Y2IrAu2 [I4/mmm, tetragonal] by r²SCAN+rVV10 → total spin moment 0.00 μB/formula unit
Ti3TaRu3Cu2 [I4mm, tetragonal] by DFT-r2SCAN → total spin moment 0.00 μB/formula unit
CoSnWO6 [Pbcn, orthorhombic] by r²SCAN+U+rVV10 (remark: the magnetic order is undecided) → total spin moment 3.00 μB/formula unit
La2AlSe5 [P4/mmm, tetragonal] by r²SCAN+rVV10 → total spin moment 0.00 μB/formula unit
Ti4N3 [R-3m, rhombohedral] by DFT-r2SCAN → total spin moment 0.00 μB/formula unit
Ca2RhAlO6 [C2/m, monoclinic] by OFR2 → total spin moment 1.82 μB/formula unit
LiGdHgPb [F-43m, cubic] by DFT-r2SCAN → total spin moment 0.00 μB/formula unit
Mn2Ge [I4/mmm, tetragonal] by DFT-HSE06 → total spin moment 8.53 μB/formula unit
Sr2UMnO6 [Fm-3m] by PBEsol+SOC (remark: doubtful) → total spin moment 2.56 μB/formula unit
GdZnAsO [R-3m, rhombohedral] by DFT-PBEsol (remark: another spin order may be lower) → total spin moment 7.00 μB/formula unit
MnFe2Al3 [Pmmm, orthorhombic] by DFT-r2SCAN → total spin moment 0.00 μB/formula unit
Ba3HSi5B7O24 [P1, triclinic] by DFT-r2SCAN → total spin moment 0.00 μB/formula unit